Calculated properties

MgZnO$_2$ (#160) | r²SCAN | conventional cell volume (hexagonal axes): 283.8 Å³ | number of formula units Z: 6 | volume per atom: 11.82 Å³
RuCoSi$_4$ (#123) | PBEsol | cell volume (6 atoms): 81.26 Å³